orthorhombic VZrCuS4 in Imma, orthorhombic was studied in r²SCAN, where its electric field gradient V_zz at Cu equals -1.01 ×10²¹ V/m², its (V_xx − V_yy)/V_zz at the Cu site equals 0.56, its Cu quadrupolar coupling constant C_Q (absolute value) equals 5.36 MHz, its highest pure quadrupole resonance frequency of copper equals 2.82 MHz, its electric field gradient V_zz at Zr equals 1.78 ×10²¹ V/m² and its (V_xx − V_yy)/V_zz at the Zr site equals 0.11.
Within r2SCAN with HSE06 band edges, an O interstitial in orthorhombic Bi2Ba2O7 in Imma, orthorhombic is found to have a zero-phonon line for hole capture in charge state 0 of 0.93 eV, a relaxation energy for hole capture in charge state 0 of 0.43 eV, a classical hole capture barrier from the configuration coordinate diagram (initial charge 0) of 0.15 eV and a free-to-bound emission peak (radiative hole capture, initial q = 0) of 0.50 eV.
Within r²SCAN, monoclinic HfNp2UN4 in P2/m, monoclinic is found to have a partial DOS of U 6d states at E_F per eV and U atom of 0.21, a partial DOS of U 5f states at E_F per eV and U atom of 0.97, a partial DOS of Np 6d states at E_F per eV and Np atom of 0.25, a partial DOS of Np 5f states at E_F per eV and Np atom of 0.84, a partial DOS of Hf 5d states at E_F per eV and Hf atom of 0.21 and a partial DOS of N 2p states at E_F per eV and N atom of 0.034.
Rh hopping between interstitial positions in tetragonal Rh5Mg2GeB2 in P4/mbm, tetragonal (path: the easiest) was studied in r2SCAN on a learned potential's paths, where its migration energy barrier equals 0.23 eV.
Within rVV10, rhombohedral tin selenide in R-3m, rhombohedral (remark: without LO-TO splitting) is found to have a highest Γ-point phonon frequency of 193 cm-1.
trigonal IrRhMnO6 in P-31c, trigonal was studied in r2SCAN+U, where its saturation magnetisation μ_0M_s equals 0.12 T and its spin polarization ratio at the Fermi level equals 100 %.
Within HSE06, monoclinic Sn3Zn14Mg4PbTe2O32 in C2, monoclinic is found to have a theoretical band gap with SOC of 3.02 eV, a mass density of 6.07 g cm⁻³ and a formation energy ΔE_cp relative to the most competing phases of 17 meV per atom.
Within r²SCAN, tetragonal Cr4Nb2C3 in P4/mmm, tetragonal is found to have a mass density of 6.61 g cm⁻³, a formation energy ΔE_cp relative to the most competing phases of 75 meV per atom, a cohesive energy (E_coh) of 5.73 eV atom⁻¹ and a density of states at the Fermi energy of 0.31 per eV per atom.
Within r2SCAN+rVV10, ZnIn2SnN4 in Pmn21 is found to have a formation energy of -0.1 eV atom⁻¹.
Within r2SCAN+rVV10, an orthorhombic LaLuO3(111)/cubic Cu(110) junction (remark: this method missed its lab check) is found to have a high-frequency relative permittivity ε_∞ of the film normal to the interface of 4.44.
Within r2SCAN+rVV10, trigonal ThPbI6 in P-31c, trigonal is found to have a m_e* in the ab plane of 1.2 m0 and an electron effective mass along c of 0.71 m0.
Within SCAN, orthorhombic Cd4PbTe4Se in Imm2, orthorhombic (remark: doubtful: it includes the strain energy of another functional's geometry) is found to have an energy of mixing ΔE_mix (reference states: PbCd4Te5 and PbCd4Se5, both in space group Imm2) of 0.810 meV per atom.
Holes in monoclinic CdAg2SiTe3S in Cm, monoclinic was studied in r2SCAN + SOC (remark: The undoped crystal's own electrons and holes change the coefficient by 10 μV/K or more up to 10¹⁹ per cm³ at 900 K, and the second set's often at heavier doping and lower temperature too. Those values hang on the gap, and on giving electrons and holes the same relaxation time. r2SCAN usually makes a gap too narrow. HSE06 gives these bands a gap of 1.13 eV), where its 600 K Seebeck coefficient when doped to 1e+18 carriers per cubic centimeter equals 600 μV K⁻¹, its 600 K Seebeck coefficient when doped to 1e+19 carriers per cubic centimeter equals 407 μV K⁻¹, its 600 K Seebeck coefficient when doped to 1e+20 carriers per cubic centimeter equals 227 μV K⁻¹ and its 600 K Seebeck coefficient when doped to 1e+21 carriers per cubic centimeter equals 92 μV K⁻¹.
Within HSE06, monoclinic PuLa2Li3Se6 in C2/m, monoclinic is found to have a theoretical E_gap of 2.1 eV.
Within SevenNet-l3i5 (machine-learned potential), monoclinic AuAsO3(1 0 0) in C2/m, monoclinic (film thickness 7.3 Å) is found to have a surface energy of 0.5 J/m2.
Within r²SCAN, beta-BiKP2Se6 is found to have a powder SHG coefficient of 31.4 pm/V, a largest second-harmonic generation d coefficient for all-parallel polarisations of 70.9 pm/V and a nonlinear optical Miller delta δ_M of 0.119 pm/V.
Within r²SCAN, hexagonal ordered HfAs0.5P0.5 in P6_3/mmc, hexagonal is found to have an energy below which phonons contribute half of the electrical resistivity at 77 K of 13 meV.
Within r2SCAN shifted to the HSE06 gap + SOC, monoclinic HfPbSi2O7 in C2, monoclinic is found to have a direct absorption onset at α = 1 μm⁻¹ of 4.62 eV, a theoretical offset of the absorption onset above the band gap of 0.03 eV, a direct absorption onset at α = 10 μm⁻¹ of 5.14 eV, an α_direct at λ = 589 nm of 0.00 per μm and a limiting efficiency of a 0.5-micrometre-thick solar cell based on the direct absorption spectrum of 0.0 %.
Within r²SCAN, Y2Pd3Ge2 in C2/m is found to have an elastic modulus c11 of 175 GPa, an elastic modulus c12 of 104 GPa, an elastic modulus c13 of 57.4 GPa, an elastic modulus c22 of 165 GPa, an elastic modulus c23 of 97.5 GPa and an elastic modulus c33 of 214 GPa.
trigonal B6P2AsSb3 in P3m1, trigonal (biaxially strained by -2.4% in the (10-10) plane) was studied in PET-MAD-S 1.6 (machine-learned potential), where its frequency of the lowest Γ-point optical mode (negative values denote imaginary frequencies) equals 64.85 cm-1.
Within r²SCAN, tetragonal Sn2Pt5 in P4/mmm, tetragonal is found to have a bulk elastic modulus of 193 GPa.
Within PBEsol+DMFT, CoPt3Ni4 in P4/mmm is found to have a largest lasting magnetic moment of any d shell in the paramagnetic regime of 1.578 μ_B and a max. instantaneous d moment of 1.872 μ_B.
tetragonal Mo5Nb4Ti(1 1 0) in P4/mmm, tetragonal (film thickness 9.0 Å) was studied in PBEsol, where its work function Φ equals 4.5 eV.
Within r²SCAN, monoclinic ZnNi2Y2 in C2/c, monoclinic is found to have a ħω_p (intraband, unscreened) of 2.92 eV, a lowest of the three principal unscreened plasma energies of 2.45 eV, a lowest plasmon energy ħω_pl of 13.20 eV, a −ε′/ε″ (633 nm) of 0.22, a solar energy absorption of an opaque layer of 38 % and a luminous transmittance T_lum for a 10 nm thin film of 25 %.
tetragonal Al2ZnSiN4 in I-42m, tetragonal was studied in RPA@r2SCAN, where its formation energy equals -1.3 eV atom⁻¹.
Within r²SCAN, tetragonal Pd4Mg in I4/m, tetragonal is found to have an electric field gradient V_zz at Mg of 0.04 ×10²¹ V/m², a (V_xx − V_yy)/V_zz at the Mg site of 0.00, a Mg quadrupolar coupling constant C_Q (absolute value) of 0.201 MHz, a highest pure quadrupole resonance frequency of magnesium of 0.060 MHz, an electric field gradient V_zz at Pd of 1.81 ×10²¹ V/m² and a (V_xx − V_yy)/V_zz at the Pd site of 0.33.
rhombohedral Sn2Zr5C3 in R-3m, rhombohedral was studied in r²SCAN, where its σ_abs/V for a small spherical nanoparticle in water at λ = 400–700 nm equals 14 μm²/μm³ and its σ_abs/V for a small spherical nanoparticle in water at λ = 700–1350 nm equals 6.3 μm²/μm³.
tetragonal PtScLa in P4/nmm, tetragonal was studied in r²SCAN, where its Sc quadrupolar coupling constant C_Q (absolute value) equals 10.8 MHz and its highest pure quadrupole resonance frequency of scandium equals 2.32 MHz.
Within r²SCAN, hexagonal GaLiGe in P6_3mc, hexagonal is found to have a Ge 4p orbital occupancy per atom of 3.1 and a Ge 4p-band center vs. E_F (occupied states) of -3.83 eV.
the cubic ScAl3(100)/tetragonal MgH2(100) interface was studied in r2SCAN+rVV10 with HSE06 band edges (remark: this method failed a lab check: a barrier's change between two metals on one substrate), where its electron barrier height equals 1.38 eV and its hole barrier height equals 3.50 eV.
Within r²SCAN, cubic Os2Ti4O(2 1 1) in Fd-3m, cubic is found to have a surface energy of 2.4 J/m2.
Within PBEsol, tetragonal Al2AuBaGe in I4mm, tetragonal is found to have a frequency of the lowest Γ-point optical mode (negative values denote imaginary frequencies) of 83.17 cm-1, a phonon-induced electrical resistivity parallel to the basal plane at 300 K of 19.91 uOhm cm, a c-axis ρ_e-ph at 300 K of 69.56 uOhm cm, an electron-phonon coupling strength λ of 0.342 and an electron MFP at 300 K of 9.581 nm.